{"compound": "CdSiAs2", "space_group": "Pna21", "method": "r2SCANh", "net magnetisation [μB per formula unit]": 0.00}
{"compound": "trigonal Mg2Pt2Ga", "space_group": "No. 164", "method": "r2SCAN", "net magnetic moment [μB per formula unit]": 0.00}
{"compound": "eta-W3Co3N", "method": "r2SCAN", "net moment per formula unit [μB]": 5.42}
{"compound": "orthorhombic K3Cu2MgF9", "space_group": "No. 47", "method": "r2SCAN+U", "magnetic moment [μB/formula unit]": 0.00}
{"compound": "rhombohedral CdAl2Te4", "space_group": "No. 166", "method": "HSE06+D3", "net moment [μB/formula unit]": 0.00}
{"compound": "tetragonal CrS", "space_group": "No. 131", "method": "r2SCAN+rVV10", "magnetic moment [μB per formula unit]": 0.00}
{"compound": "double perovskite Sr2NdRuO6", "method": "r2SCAN", "remark": "4f moments left out", "magnetic moment [μB/formula unit]": 0.00}
{"compound": "orthorhombic AgN2Cl2", "space_group": "No. 62", "method": "PBEsol", "magnetic moment [μB per formula unit]": 0.00}